Simulation summary

formula	space group	method	result
tetragonal Cd2TeS	P-4m2, tetragonal	GGA-PBE	cell volume V (4 atoms) 122.4 Å³; volume per atom 30.60 Å³
monoclinic ScSb2S4Br	C2/m, monoclinic	PET-MAD-S 1.6 (machine-learned potential)	cell volume V 389.1 Å³; number of formula units Z 2